Computed values

At the r²SCAN level, Zr2Ir3Pt3 (Pmmm) shows a unit cell volume of 126.4 Å³ and a number of formula units Z of 1.
According to r2SCAN+rVV10, Ta6NiPt (Pm-3) has a unit cell volume of 132.8 Å³, a number of atoms in the cell of 8 and a volume per atom of 16.60 Å³.
At the r²SCAN level, LaMgZnGe2 (I-4m2) shows a unit cell volume of 210.2 Å³ and a number of atoms in the cell of 10.
At the r²SCAN level, V8Mo (I4/mmm) shows a unit cell volume of 243.7 Å³ and a number of formula units Z of 2.
According to GGA-PBEsol, Ga5P3As2 (Cm) has a unit cell volume (20 atoms) of 421.3 Å³.
At the GGA-PBEsol level, Mg6WSeO12 (R-3) shows a unit cell volume (hexagonal axes) of 632.3 Å³ and a number of formula units Z of 3.
According to MACE-MPA-0+D3(BJ) (machine-learned potential), Bi3SbTe6 (Pm) has a unit cell volume (10 atoms) of 333.5 Å³ and a volume per atom of 33.35 Å³.
According to LDA, alpha-Mg3Sb2 has a unit cell volume of 124.5 Å³, a number of atoms in the cell of 5 and a volume per atom of 24.90 Å³.
At the r²SCAN level, YCr2Ga2C (P4/mmm) shows a unit cell volume (6 atoms) of 89.06 Å³.
According to r²SCAN, antiperovskite MgCo3C has a unit cell volume (5 atoms) of 53.45 Å³.
At the GGA-PBEsol level, Sn3Si3N8 (Cc) shows a unit cell volume of 748.6 Å³, a number of atoms in the cell of 56 and a volume per atom of 13.37 Å³.
According to r²SCAN, TiWGe4 (F222) has a unit cell volume of 372.3 Å³, a number of atoms in the cell of 24 and a volume per atom of 15.51 Å³.
According to GGA-PBEsol, MgZn5O6 (P31m) has a unit cell volume (12 atoms) of 141.5 Å³ and a volume per atom of 11.79 Å³.
At the PET-OMat-S (machine-learned potential) level, Zr5CN4 (I4/m) shows a unit cell volume of 246.5 Å³ and a number of atoms in the cell of 20.
At the PET-MAD-S 1.6 (machine-learned potential) level, HfCoNiSi2 (I-4m2) shows a unit cell volume (Z = 2) of 131.6 Å³.
According to HSEsol, Cd2Ru3O8 (C2/m) (remark: doubtful) has a unit cell volume of 303.9 Å³, a number of atoms in the cell of 26 and a volume per atom of 11.69 Å³.
At the r2SCAN+U+rVV10 level, TlFeCl4 (P2_1/m) shows a unit cell volume (Z = 2) of 332.9 Å³.
At the GGA-PBEsol level, Hf3Fe2CuSn3 (P-62m) shows a unit cell volume of 155.5 Å³ and a number of atoms in the cell of 9.
According to r²SCAN, Co2Ge3 (C2/c) has a unit cell volume (Z = 4) of 293.0 Å³.
At the r²SCAN level, Ac2SnO2S3 (Pnma) shows a unit cell volume (32 atoms) of 715.5 Å³.
According to SevenNet-0+D3(BJ) (machine-learned potential), AgH4C2N3Se2 (P2_1/c) has a unit cell volume (Z = 4) of 639.0 Å³.
According to MACE-MPA-0 (machine-learned potential), InAlCO (P6_3mc) has a unit cell volume of 104.2 Å³, a number of formula units Z of 2 and a volume per atom of 13.03 Å³.
At the B3LYP level, Rh16(BSO2)(BO3)15 (P1) shows a unit cell volume of 748.8 Å³ and a number of formula units Z of 1.
According to r2SCAN+U, Fe2O3 (C2) has a unit cell volume (Z = 10) of 524.0 Å³.
According to GGA-PBE, Mo8P5 (Pm) has a unit cell volume of 187.7 Å³ and a number of formula units Z of 1.
According to GGA-PBEsol, BaCu2S2 (I4_1/amd) has a unit cell volume (Z = 4) of 479.8 Å³ and a volume per atom of 23.99 Å³.
At the r²SCAN level, Hf3Ge2Nb2N4 (P-6m2) shows a unit cell volume (Z = 1) of 145.8 Å³ and a volume per atom of 13.25 Å³.
According to WC, wurtzite AlAs (P63mc) has a unit cell volume of 91.75 Å³ and a number of formula units Z of 2.
According to r2SCAN+SOC, HfIrCuAl (F-43m) has a unit cell volume (16 atoms) of 244.1 Å³.
At the PET-OMat-S+D3(BJ) (machine-learned potential) level, Ba2AuAs (Immm) shows a unit cell volume of 249.7 Å³ and a number of atoms in the cell of 8.
According to r2SCAN+rVV10, MgZn2Cl6 (Ibam) has a unit cell volume (Z = 4) of 955.8 Å³.
According to GGA-PBEsol, CoNiPd2 (P-6m2) has a unit cell volume (Z = 2) of 102.2 Å³ and a volume per atom of 12.77 Å³.